Simulation summary

We ran r²SCAN+rVV10 on amorphous 57.5SiO2–18.3CaO–9.9MgO–11Na2O–3.3Li2O (mol%) (remark: a learned potential made the glass; this method failed its lab check; its conductivities tend to be low) and found that its Allen-Feldman thermal conductivity (600 K) is 0.965 W/(m K).

We ran r2SCAN on thallium hexafluoroarsenate (TlAsF6) (space group R-3m) and found that its bulk modulus is 22 GPa.

When Sc5BiSe4 (space group Immm) is calculated with PBEsol, the density of states within about 0.2 eV of the Fermi level is 0.548 states/eV per atom, the shear modulus (Hill average) is 41.24 GPa, the Young's modulus (Hill average) is 106.2 GPa, the Poisson's ratio (Hill average) is 0.288, the longitudinal speed of sound in a polycrystal is 4.825 km/s and the transverse speed of sound in a polycrystal is 2.634 km/s.

We ran r2SCAN on Sc2PTe (space group R-3m) and found that its wavelength (dip in reflectance) is 500 nm and its reflectance (dip in reflectance) is 31 %.